{"formula": "Cu6AlGe", "sg": "P4/mmm", "xc": "HSE06 hybrid DFT", "calculated band gap E_g [eV]": 0.0}
{"formula": "RbSmO2", "sg": "R-3m", "case": "Sm on Rb's site, in the growth that favours it most", "xc": "r2SCAN with HSE06 band edges", "remark": "further charges may be stable", "formation energy at the VBM for charge state +2 [eV]": -4.96, "formation energy at the VBM for charge state +1 [eV]": -0.75}